Experimental results

## CeTe (rocksalt, Fm-3m, Z = 4, x-ray diffraction)
Measured results
unit cell volume: 257.3 Å³, or 32.16 Å³ per atom